DFT results

HoFe6Ge6 [Cmcm]
functional: r2SCAN
μ_net without 4f moments: 0.00 μB per formula unit

Hf5ScRu4Ni2 [I4/mmm]
functional: MACE-MPA-0 (machine-learned potential)
isotropic aggregate V_S: 2.329 km s⁻¹
Debye characteristic temperature from elastic data: 303.8 K

MoO2(001) [P4_2/mnm]/KI(100) [Fm-3m] junction
functional: r2SCAN+rVV10
shortest nearest-neighbour distance across the interface: 2.79 Å
interface dipole barrier: 0.91 eV

a-Zr18.18Al18.18O63.64 (at.%), Si dopant on an O site
functional: HSE06
remark: this method missed its lab check; a learned potential made the glass
spread (1σ) across sites of the vertical defect level above E_v for charge +1 to +2: 0.50 eV
spread (1σ) across sites of the vertical defect level above E_v for charge +1 to 0: 0.26 eV
spread (1σ) across sites of the vertical defect level above E_v for charge 0 to +1: 0.55 eV
spread (1σ) across sites of the vertical defect level above E_v for charge -1 to 0: 1.00 eV
spread (1σ) across sites of the vertical defect level above E_v for charge -2 to -1: 0.68 eV

B4ON3F [Cm]
functional: HSE06
theoretical smallest direct band-gap energy E_g,dir: 6.31 eV

CuPdF6 [P-1]
functional: r2SCAN
fractional change in magnetic moment per fractional change in volume: -0.18
B: 40.4 GPa

Ba3Al2S6 [C2/c], (11-1) surface, ending in BaS over S
functional: r2SCAN+rVV10
outward relaxation of surface S atoms relative to the slab center: 0.04 Å
outward relaxation of surface Ba atoms relative to the slab center: -0.63 Å

Nb3CoAl3Si2 [P-62m]
functional: r2SCAN
V_zz(Si): -1.37 ×10²¹ V/m²
EFG asymmetry parameter η at the Si site: 0.00

Gd3SiI3 [I4_132]
functional: r2SCAN+rVV10
V_zz(Gd): 8.79 ×10²¹ V/m²
EFG asymmetry parameter η at the Gd site: 0.71
magnitude of the Gd quadrupole coupling constant: 270 MHz
highest NQR transition frequency for Gd: 146 MHz
V_zz(Si): 0.39 ×10²¹ V/m²
EFG asymmetry parameter η at the Si site: 0.26

Ta2TiSiC4 [P3m1]
functional: PBEsol
mean atomic volume: 12.7 A^3/atom

Pa-3 PtP2(110) on F-43m ScPdSb(110)
functional: r2SCAN+rVV10
W_sep: 2.03 J/m2
shortest nearest-neighbour distance across the interface: 2.27 Å
interface dipole barrier: 0.99 eV

Rb2NaIn3Te6 [P-3m1]
functional: r2SCAN+rVV10 with the gap of HSE06, with independent particles
k (film, λ = 248 nm): 2.40
film RI at 248 nm: 2.72

AuAsTe4 [C2/m]
functional: r2SCAN+rVV10
theoretical band gap with SOC: 0.00 eV

zinc-blende BeS [F-43m], small hole polaron
functional: r2SCAN
remark: no self-trapped carrier was found
energy gain of the trapped state over the delocalized state: 0.00 eV

C18H18N4O10S2 [P-1]
functional: HSE06
theoretical VBM–CBM gap: 3.43 eV

orthorhombic ZnSiN2 [Pna21], at 300 K
functional: r2SCAN
size of cubic forces relative to harmonic forces in per cent for classical thermal motion: 12
percent of heat-carrying phonon scattering due to four-phonon processes: 4
coherences' conductivity κ_C as a percentage of total lattice thermal conductivity: 0.00